1. Si4Ta3Ti2 (P2_1/c, #14): HSE12s volume of the unit cell (18 atoms) 277.8 Å³
2. BrGeI (Pmmn, #59): rev-vdW-DF2 volume of the unit cell 197.3 Å³, number of formula units Z 2
3. B2NP (Pmn21): r²SCAN+D3(BJ)-ATM volume of the unit cell (8 atoms) 68.76 Å³, volume per atom 8.595 Å³
4. RuN2 (Pnnm): r²SCAN volume of the unit cell (Z = 2) 53.99 Å³
5. C2TiV2 (Immm, #71): MACE-MPA-0 (machine-learned potential) volume of the unit cell 111.2 Å³, number of formula units Z 2
6. CN4Ta2W3 (P-6m2, #187): PET-OMat-S (machine-learned potential) volume of the unit cell (Z = 1) 107.2 Å³
7. CrHf2InSe6 (R-3, #148): r²SCAN volume of the unit cell (hexagonal axes) 866.4 Å³, number of atoms in the cell 30
8. C2N2O6S2 (C2/c, #15): HSE06+D3(BJ) volume of the unit cell 629.1 Å³, number of formula units Z 4
9. CuGaMg2Se4 (I-42m, #121): r²SCAN+rVV10 volume of the unit cell (16 atoms) 379.7 Å³
10. stannite Cu2CdSiTe4 (I-42m): PET-OMAD-S (machine-learned potential) volume of the unit cell 439.4 Å³, number of atoms in the cell 16
11. Mn5NbNi2Ta4 (C2/m, #12): HSE06 volume of the unit cell 321.4 Å³, number of formula units Z 2
12. K4TiSe4 (I-4): PBE volume of the unit cell (Z = 2) 742.3 Å³
13. BBrSe (P2_1/c, #14): r²SCAN+D4 volume of the unit cell (12 atoms) 313.6 Å³
14. O12Rb2Te3Tm (R-3m, #166): r²SCAN volume of the unit cell (hexagonal axes, 54 atoms) 851.0 Å³
15. BaCr2O7Sb2 (C2, #5): PBE+U volume of the unit cell 452.4 Å³, number of atoms in the cell 24
16. Ge5Si4Sn (I-4m2, #119): LDA volume of the unit cell 435.6 Å³, number of formula units Z 2
17. InSiZr2 (P6_3/mmc, #194): r²SCAN volume of the unit cell (8 atoms) 179.2 Å³
18. O3SbY (R3m, #160): CAM-B3LYP volume of the unit cell (hexagonal axes, 15 atoms) 269.6 Å³
19. Ni3P (I-4): PBE volume of the unit cell 351.5 Å³, number of atoms in the cell 32
20. S4TiZr (C2/m, #12): r²SCAN volume of the unit cell 532.6 Å³, number of formula units Z 4
21. CaO6SrZr2 (P2_1/m, #11): r²SCAN volume of the unit cell 268.4 Å³, number of atoms in the cell 20
22. Ge7Sn (P3m1): GFN1-xTB (tight binding) volume of the unit cell (16 atoms) 403.9 Å³
23. CaIrLa (I4mm, #107): PBEsol volume of the unit cell (Z = 2) 165.9 Å³, volume per atom 27.64 Å³
24. HfTiSi2O8 (Imm2): PBEsol volume of the unit cell 233.2 Å³, number of formula units Z 2
25. Ca3GeN (Pm-3m, #221): LAK volume of the unit cell 112.3 Å³, number of atoms in the cell 5
26. CdMgO6Zn4 (Cm, #8): LDA volume of the unit cell (Z = 2) 292.7 Å³, volume per atom 12.20 Å³
27. CaMg2Al2 (I4/mmm): HSE12s volume of the unit cell (10 atoms) 242.4 Å³
28. rhombohedral antimony triselenide: PBE+D3(BJ) volume of the unit cell (hexagonal axes, Z = 3) 394.6 Å³
29. OPt2Sc6 (P2_1/c, #14): r²SCAN volume of the unit cell 333.2 Å³, number of formula units Z 2
30. AlN3Sc2 (Immm, #71): PBE volume of the unit cell (12 atoms) 126.9 Å³
31. AuPtZn4 (C2/m, #12): r²SCAN volume of the unit cell (Z = 2) 175.3 Å³, volume per atom 14.61 Å³
32. cobalt (Fm-3m, #225): PBE volume of the unit cell (4 atoms) 43.72 Å³